First-principles data

At the PET-MAD-S 1.6 (machine-learned potential) level, AlMg2NaSe4 [I-42m, no. 121] shows a lowest optical phonon frequency at Γ (imaginary shown as negative) of 70.81 cm-1, a directionally averaged lattice thermal conductivity κL at 300 K of 5.305 W/m-K, a κL perpendicular to c at 300 K of 5.330 W/m-K, a lattice thermal conductivity parallel to c (300 K) of 5.256 W/m-K and a mean phonon thermal conductivity κph at 300 K, excluding phonon-isotope scattering of 5.453 W/m-K.

According to HISS, Pb2Tl2KCs [P4mm, no. 99] has a lowest optical phonon frequency at Γ (imaginary shown as negative) of 28.84 cm-1.

At the DFT-PBEsol level, Sr3CaN2Cl2 [R-3m] shows a lowest optical phonon frequency at Γ (imaginary shown as negative) of 75.40 cm-1, a mean electronic dielectric constant ε∞ of 5.057 and a directionally averaged long-wavelength refractive index of 2.249.

At the DFT-PBEsol level, WLuO4 [P2/c, no. 13] (at 15 GPa) shows a lowest optical phonon frequency at Γ (imaginary shown as negative) of 105.6 cm-1.

At the DFT-PBEsol level, SnAg2BeTe4 [I-42m, no. 121] shows a lowest optical phonon frequency at Γ (imaginary shown as negative) of 37.24 cm-1.

According to DFT-PBEsol, In3BPSb3 [R3m] (on the lattice of In3BAsSb3) has a lowest optical phonon frequency at Γ (imaginary shown as negative) of 30.20 cm-1.

According to DFT-r2SCAN, FeMgO2 [I4_1/amd, no. 141] (remark: doubtful: the run may have ended in a false, metastable or unconverged electronic or spin state) has a lowest optical phonon frequency at Γ (imaginary shown as negative) of -590.8 cm-1.

According to DFT-r2SCAN, In2Ir2B [Immm, no. 71] has a lowest optical phonon frequency at Γ (imaginary shown as negative) of 78.97 cm-1.

At the DFT-PBEsol level, ZnLuAsO [P4/nmm, no. 129] shows a lowest optical phonon frequency at Γ (imaginary shown as negative) of 45.44 cm-1.

According to DFT-PBEsol, GaRhBa [P4/nmm, no. 129] has a lowest optical phonon frequency at Γ (imaginary shown as negative) of 61.12 cm-1.

At the DFT-r2SCAN level, MgCu2SiS4 [Pc, no. 7] shows a lowest optical phonon frequency at Γ (imaginary shown as negative) of 69.66 cm-1.

According to SevenNet-l3i5 (machine-learned potential), Bi2AlGa [R3m, no. 160] has a lowest optical phonon frequency at Γ (imaginary shown as negative) of 30.76 cm-1.

According to Stillinger-Weber (force field), Cd3ZnTe4 [I-42m] has a lowest optical phonon frequency at Γ (imaginary shown as negative) of 77.08 cm-1.

According to MACE-MPA-0+D3(BJ) (machine-learned potential), Ca2Al2Se5 [P-3m1] (+1.5% biaxial strain in the (0001) plane, other dimensions held) has a lowest optical phonon frequency at Γ (imaginary shown as negative) of 33.07 cm-1.

According to DFT-PBEsol, Sn2TiSc3N2 [P3m1, no. 156] has a lowest optical phonon frequency at Γ (imaginary shown as negative) of 65.13 cm-1, a phonon contribution to the basal-plane electrical resistivity at 300 K of 12.28 micro-ohm cm, a ρc (phonon-limited, 300 K) of 77.61 micro-ohm cm, a λep of 0.230 and an electron MFP at 300 K of 10.65 nm.

According to DFT-PBEsol, Ti2CrAg [P4/mmm] has a lowest optical phonon frequency at Γ (imaginary shown as negative) of 127.3 cm-1.

According to DFT-PBEsol, Pb5S3Se2 [R-3m, no. 166] (-4.5% uniaxial strain along [0001]) has a lowest optical phonon frequency at Γ (imaginary shown as negative) of 33.59 cm-1.

At the PET-OMat-S (machine-learned potential) level, GaZn2V [P4/mmm, no. 123] shows a lowest optical phonon frequency at Γ (imaginary shown as negative) of 147.2 cm-1.

According to DFT-r2SCAN, Zn4AuZr [P6/mmm, no. 191] (+0.8% biaxial strain in the (11-20) plane) has a lowest optical phonon frequency at Γ (imaginary shown as negative) of 68.13 cm-1.

According to MACE-MPA-0 (machine-learned potential), NiAs-type ScTe [P63/mmc] (+1% biaxial strain in the (11-20) plane) has a lowest optical phonon frequency at Γ (imaginary shown as negative) of 106.7 cm-1.

According to rVV10, 3R-tungsten disulfide (+1.2% shear strain between [11-20] and [1-100]) has a lowest optical phonon frequency at Γ (imaginary shown as negative) of 279.3 cm-1.

At the DFT-r2SCAN level, Fe2Cu4SiGeS8 [Pm, no. 6] shows a lowest optical phonon frequency at Γ (imaginary shown as negative) of 64.74 cm-1.

At the optB88-vdW level, PdSe2 [P21/c] (+2% biaxial strain in the (001) plane, other dimensions held) shows a lowest optical phonon frequency at Γ (imaginary shown as negative) of 59.68 cm-1.

At the DFT-r2SCAN level, InGeTe2 [R-3m, no. 166] (-0.5% uniaxial strain along [1-100]) shows a lowest optical phonon frequency at Γ (imaginary shown as negative) of 38.38 cm-1.